Crystal & Space group & Theory & Remark & Total magnetization per formula unit [μB] \\
\hline
ZnPt$_{7}$Ge$_{2}$ & I4/mmm, No. 139 & DFT-r2SCAN & - & 0.00 \\
MoP$_{2}$ & Pa$\bar{3}$, No. 205 & DFT-HSE06 & another spin order may be lower & 2.33 \\
SiAsSe & P2/m, No. 10 & r2SCAN+rVV10 & - & 0.00 \\
Ni$_{5}$MnP & P4/mmm, No. 123 & HSE12 & - & 6.64 \\
CsKSb & Pnma & r2SCAN+rVV10 & - & 0.00 \\
RuAl$_{2}$O$_{5}$ & Pnnm, No. 58 & DFT-r2SCAN & the magnetic order is undecided & 1.00 \\
AgCo$_{3}$Mn$_{4}$O$_{12}$ & R$\bar{3}$, No. 148 & PBE+U & another spin order may be lower & 20.0 \\
SnFe$_{3}$ & Pm$\bar{3}$m, No. 221 & DFT (LDA) & - & 6.48 \\
Sb4AsTe7 & P-3m1 & vdW-DF3-opt2 & - & 0.00 \\
Be$_{3}$Mo & R$\bar{3}$m, No. 166 & DFT-PBE & - & 0.00 \\
Sn$_{4}$P$_{3}$ & R$\bar{3}$m, No. 166 & r2SCAN+rVV10 & - & 0.00 \\
Co$_{3}$Rh & Cmmm, No. 65 & DFT-PBE & another spin order may be lower & 5.70 \\
Hg$_{2}$AgAsBr$_{2}$ & P2$_{1}$, No. 4 & DFT-r2SCAN & - & 0.00 \\
RbOs2O6 & Fd-3m & BLYP & - & 0.00 \\
Sc$_{4}$Se$_{3}$SCl$_{4}$ & Cmm2, No. 35 & r2SCAN+D4 & - & 0.00 \\
Ni$_{3}$Ru$_{3}$Co & Imm2, No. 44 & HISS & another spin order may be lower & 7.21 \\
MgIn2Se4 & Fd-3m & r2SCAN+rVV10 & - & 0.00 \\
CoFeHf$_{2}$ & Fm$\bar{3}$m, No. 225 & DFT-r2SCAN & - & 1.18 \\
BeLi$_{2}$F$_{4}$ & Fd$\bar{3}$m, No. 227 & DFT-HSE06 & - & 0.00 \\
Cu2MoBr6 & R-3 & HSE06+D3(BJ) & - & 2.00 \\
VOS & Cmmm, No. 65 & DFT-PBEsol & another spin order may be lower & 0.92 \\
VSnS$_{4}$ & P2/m, No. 10 & vdW-DF-C09 & another spin order may be lower & 0.66 \\
Cr$_{5}$O$_{12}$ & Ia$\bar{3}$d, No. 230 & r2SCAN+U & - & 0.00 \\
Fe$_{3}$O$_{2}$Br$_{5}$ & Imm2, No. 44 & PBE+U & - & 0.00 \\
Pt$_{3}$PdK$_{2}$S$_{6}$ & R$\bar{3}$m, No. 166 & optB86b-vdW & - & 0.00 \\
In$_{2}$Co$_{2}$Pd$_{3}$ & C2/m, No. 12 & MVS & another spin order may be lower & 3.88 \\
Ga$_{8}$Fe$_{15}$Hf$_{6}$ & Fm$\bar{3}$m, No. 225 & DFT-r2SCAN & - & 23.45 \\
Cd$_{7}$Be$_{8}$SrSi$_{16}$As$_{32}$ & I$\bar{4}$, No. 82 & r2SCANh & - & 0.00 \\
MnSr$_{2}$N$_{2}$O$_{8}$ & C2/m, No. 12 & optPBE-vdW & another spin order may be lower & 5.00 \\
BeSc$_{2}$C$_{2}$ & I4/mmm, No. 139 & r2SCAN+rVV10 & - & 0.00 \\
AgGe$_{32}$Si$_{31}$ & P$\bar{4}$3m, No. 215 & DFT-r2SCAN & - & 0.00 \\
wurtzite-derived BeCN$_{2}$ & - & DFT-r2SCAN & - & 0.00 \\